DFT results

At the r²SCAN+rVV10 level, LiAgF4 (space group Cmc21) shows a volume of the unit cell (24 atoms) of 284.9 Å³.